Simulation summary

crystal, symmetry, theory, result
Pt6ZnSn, Fm-3m, PET-OMAD-S (machine-learned potential), unit-cell volume 488.2 Å³; number of atoms in the cell 32
HgSi6O12, Cmc2_1, DFT (r2SCAN), volume of the unit cell (76 atoms) 1224 Å³
CdZn5S6, P3m1, PBE+D3, unit-cell volume 244.0 Å³; number of formula units Z 1; volume per atom 20.33 Å³
Y3CuTe5, Cm, DFT (r2SCAN), conventional cell volume 1737 Å³; number of formula units Z 6
Pd3CuGa2, P4/mmm, DFT (LDA), unit-cell volume (Z = 1) 80.63 Å³
VSiO(PO4)2, P4/ncc, r2SCAN+U, volume of the unit cell 622.4 Å³; number of formula units Z 4
LaMn2In2B, P4/mmm, PET-OMat-S (machine-learned potential), unit-cell volume 110.2 Å³; number of atoms in the cell 6
Mn3NbO8, P2, hybrid DFT (HSE06), unit cell volume 118.8 Å³; number of formula units Z 1
Pb5Sn2S5Se2, R3m, DFT (PBEsol), "cell volume V (hexagonal axes, Z = 3) 1086 Å³"
SrF4, C2/m, DFT (r2SCAN), volume of the conventional unit cell 137.4 Å³; number of atoms in the cell 10; volume per atom 13.74 Å³
chalcopyrite CuGaTe2, I-42d, PET-OMAD-S (machine-learned potential), conventional cell volume 430.8 Å³; number of atoms in the cell 16; volume per atom 26.92 Å³
Y3Co2Zn, P4/mmm, DFT (r2SCAN), cell volume 124.0 Å³; number of formula units Z 1; volume per atom 20.66 Å³
Ag3Zn2Al, Cmmm, DFT (r2SCAN), unit cell volume 187.8 Å³; number of formula units Z 2; volume per atom 15.65 Å³
Cd2Zn2S3Se, P3m1, DFT (LDA), volume of the unit cell 174.4 Å³; number of atoms in the cell 8; volume per atom 21.79 Å³
CuTiSbS4, Pmn2_1, r2SCAN+rVV10, unit cell volume (Z = 2) 280.1 Å³
1T-SnSe2, -, DFT (LDA), unit cell volume (3 atoms) 74.11 Å³
MoRu4Ni3, Pmm2, DFT (PBEsol), volume of the unit cell 100.5 Å³; number of atoms in the cell 8
Ti2MoGe2, P4/mbm, DFT (PBEsol), unit cell volume (10 atoms) 152.4 Å³
Ga2AlPAs2, Pm, DFT (PBEsol), unit cell volume 262.5 Å³; number of formula units Z 2
WCrO6, Cmmm, PET-OMAD-S (machine-learned potential), cell volume V (Z = 6) 659.5 Å³
In2GaSb3, I-4m2, PET-OMat-S (machine-learned potential), unit cell volume (12 atoms) 411.7 Å³; volume per atom 34.31 Å³
FePd2Ni, P2/m, SevenNet-l3i5 (machine-learned potential), unit cell volume (Z = 1) 54.66 Å³
GaAlP2, Cm, GFN1-xTB (tight binding), cell volume 701.1 Å³; number of formula units Z 8
Sc5NbCo6, Immm, DFT (r2SCAN), volume of the unit cell 367.4 Å³; number of atoms in the cell 24